LiRhSe2 (R-3m); HSE06 hybrid DFT; computed E_gap: 1.51 eV